Ga2Se5 (I4/m) | PBEsol | volume of the unit cell 333.6 Å³ | number of formula units Z 2
Fe4Ga3 (No. 139) | PBEsol | unit cell volume 173.0 Å³ | number of atoms in the cell 14
C2NbZr (No. 123) | LDA | cell volume (Z = 1) 46.11 Å³ | volume per atom 11.53 Å³
AsVZr (No. 139) | PBEsol | unit cell volume 194.4 Å³ | number of atoms in the cell 12 | volume per atom 16.20 Å³
Ba4HfO6 (No. 167) | HSE06 | volume of the unit cell (hexagonal axes, Z = 6) 1204 Å³
hexagonal vanadium diboride | r2SCAN | volume of the unit cell (3 atoms) 23.31 Å³ | volume per atom 7.769 Å³
ordered SrSe0.25Te0.75 (No. 65) | PET-MAD-S 1.6 (machine-learned potential) | cell volume V 571.6 Å³ | number of atoms in the cell 16
Ca2CuO3 (Immm) | BEEF-vdW | unit-cell volume (Z = 2) 156.1 Å³
WPo3Se8 (R-3m) | r²SCAN+rVV10 | cell volume (hexagonal axes) 1032 Å³ | number of formula units Z 3
AsGa2Lu2P2Sb (No. 25) | PBE | cell volume (8 atoms) 224.4 Å³ | volume per atom 28.05 Å³
Ba2InO6V (No. 123) | PET-OMAD-S (machine-learned potential) | cell volume (Z = 1) 135.0 Å³
AlGaIn2Te4 (No. 5) | PET-MAD-S 1.6 (machine-learned potential) (remark: doubtful: it relaxed to a cell whose proportions differ from the given one's by over 8%) | cell volume 531.7 Å³ | number of formula units Z 2
KSb (No. 14) | r2SCAN | unit cell volume (Z = 8) 618.4 Å³ | volume per atom 38.65 Å³
MgCd2Te3 (Cmc21) | PBEsol | volume of the unit cell 813.8 Å³ | number of formula units Z 4
HfTi5N6 (P-6m2) | r2SCAN | volume of the conventional unit cell 118.6 Å³ | number of atoms in the cell 12
O6SnSr2Ti (No. 87) | HSE06 | unit-cell volume 249.7 Å³ | number of formula units Z 2
Bi3AlS6 (P21/m) | r²SCAN+rVV10 | unit-cell volume 489.8 Å³ | number of atoms in the cell 20 | volume per atom 24.49 Å³
CaO6PbTi2 (No. 121) | r2SCAN | cell volume 235.2 Å³ | number of atoms in the cell 20
Co2NiP6 (P21/c) | r2SCAN | cell volume V (18 atoms) 237.2 Å³
ordered Sn0.5Ge0.5Pb2 (No. 156) | LDA | conventional cell volume (12 atoms) 423.3 Å³ | volume per atom 35.28 Å³
Au3Sb4Y3 (No. 220) | r²SCAN+rVV10 | unit cell volume (Z = 4) 958.8 Å³
NiPd4Ru (No. 38) | r2SCAN | cell volume V (Z = 2) 172.5 Å³
GeN8SiSn4 (No. 6) | PET-OMat-S (machine-learned potential) | cell volume (14 atoms) 212.6 Å³
Ag2Na2SeTe (No. 99) | PET-OMat-S (machine-learned potential) | unit-cell volume 146.0 Å³ | number of atoms in the cell 6
TiSi2 (Fm-3m) | LDA | cell volume V (Z = 4) 198.7 Å³
SiO2 (I-4) | BKS (force field) (remark: doubtful) | unit cell volume (Z = 8) 370.3 Å³ | volume per atom 15.43 Å³
NbPt6Sn (No. 123) | r2SCAN | cell volume V (Z = 1) 128.3 Å³
AsGaNa (No. 12) | PET-MAD-S 1.6 (machine-learned potential) | unit cell volume 277.2 Å³ | number of formula units Z 4
LaPt (No. 63) | MACE-MPA-0 (a learned potential that was trained on PBE), at its own relaxed structure and not DFT's | unit cell volume (Z = 4) 204.7 Å³
GeO4V (No. 59) | PET-OMat-S (machine-learned potential) | volume of the unit cell (24 atoms) 240.2 Å³ | volume per atom 10.01 Å³
CF8Sn (No. 157) | r²SCAN+rVV10 | cell volume V 477.6 Å³ | number of formula units Z 3
Pt5Ta (No. 12) | SevenNet-0 (machine-learned potential) | unit cell volume 191.6 Å³ | number of formula units Z 2 | volume per atom 15.96 Å³